Calculated properties

When conduction-band electrons in RuSi$_{4}$P$_{4}$ (space group P1, #1) is calculated with HSE06+SOC, the Seebeck coefficient at 600 K (doping 1e+18 per cm³) is -616 μV/K, the Seebeck coefficient at 600 K (doping 1e+19 per cm³) is -419 μV/K, the Seebeck coefficient at 600 K (doping 1e+20 per cm³) is -236 μV/K and the Seebeck coefficient at 600 K (doping 1e+21 per cm³) is -105 μV/K.
When SmYO2(O2) (space group Cm) is calculated with r²SCAN shifted to the HSE06 gap, the refractive index at long wavelengths is 1.93, the electronic permittivity is 3.73, the refractive index at 589 nm is 1.96, the birefringence at long wavelengths is 0.128, the birefringence at 589 nm is 0.138 and the Abbe number is 46.